Mn4 N12 O1 P6 in I-43m, cubic
functional: r2SCAN meta-GGA
electron occupation of the 2p subshell per nitrogen atom: 4.4
normalized first moment of the occupied N 2p projected density of states about the VBM: -4.34 eV

Cd1 Fr1 Li1 Se2 in I-4m2, tetragonal
functional: r2SCAN+rVV10 shifted to the HSE06 gap
theoretical absorption onset energy minus bandgap: 0.06 eV
threshold energy for direct absorption of 10 per micrometer: 3.64 eV
absorption coefficient at 589 nm from direct transitions: 0.00 per μm
maximum theoretical PV efficiency for a 0.5-micrometer-thick absorber (direct absorption only): 11.8 %

Cu1 Hf1 Pt1 Zr1 in Amm2, orthorhombic
functional: r2SCAN meta-GGA
plasma energy ħω_p: 3.25 eV
Fermi velocity vF (rms): 3.21 ×10⁵ m/s
resistivity–mean free path product (ρλ): 16.4 ×10⁻¹⁶ Ω m²
minimum plasma energy ħω_p: 2.63 eV
highest plasma frequency ωp in any direction: 4.09 eV
ρλ along the most favorable axis: 11.1 ×10⁻¹⁶ Ω m²

Ag2 Cd1 S3 Se1 Sn1 in Cm, monoclinic, conduction electrons
functional: HSE06+SOC
peak thermoelectric power factor per relaxation time at room temperature: 1.5 ×10¹⁰ W/(m K² s)
peak thermoelectric power factor per relaxation time at 600 K: 4.2 ×10¹⁰ W/(m K² s)
peak thermoelectric power factor per relaxation time at 900 K: 7.4 ×10¹⁰ W/(m K² s)

In1 O6 Rh1 Sr2 in P2_1/c, monoclinic
functional: r2SCAN meta-GGA
average electron effective mass: 4.50 mₑ

Al1 Cl4 Sb2 Se2 in P-1, triclinic
functional: r2SCAN+rVV10
cell volume per atom: 29.0 Å³/atom

Ba2 Ga10 Pd1 in I4/mmm, tetragonal
functional: r2SCAN meta-GGA
mean Bader atomic volume of barium: 25.7 Å3
mean Bader atomic volume of palladium: 20.7 Å3
mean Bader atomic volume of gallium: 20.1 Å3

Sr2MgGe2O7 melilite(1 0 1) surface, O (out of GeO) termination above Sr, O, O, Ge (out of GeO) and O
functional: r2SCAN meta-GGA
energy of occupied surface states above the valence band maximum: 0.87 eV
half the trace of the surface stress tensor (tensile positive): 0.2 N/m

N6 Np1 Th3 in R-3, rhombohedral
functional: r2SCAN meta-GGA
K0: 169 GPa

In1 Pt1 Rh1 Zn1 in Pmmm, orthorhombic
functional: r2SCAN meta-GGA
electric field gradient Vzz at Rh: 3.73 ×10²¹ V/m²
quadrupole asymmetry parameter for rhodium: 0.60
electric field gradient Vzz at Zn: -2.13 ×10²¹ V/m²
quadrupole asymmetry parameter for zinc: 0.33
Zn NQCC (absolute value): 6.28 MHz
highest pure quadrupole resonance frequency of zinc: 1.84 MHz

Ba3ZnSb2O9 in P63/mmc
functional: r2SCAN meta-GGA
average linear thermal expansion coefficient at room temperature: 12.9 10⁻⁶/K
linear thermal expansivity α averaged over the range 300–1000 K: 14.0 10⁻⁶/K
αL (full QHA, 300 K): 14.1 10⁻⁶/K
Gruneisen constant at room temperature: 1.84
thermal pressure slope αV·KT at room temperature: 4.3 MPa/K
volumetric expansion from zero-point vibrations relative to the static lattice: 0.68 % of volume

In1 Mg1 Rb1 Te2 in Cmme, orthorhombic
functional: DFT-LDA
ΔHf: -0.61 eV per atom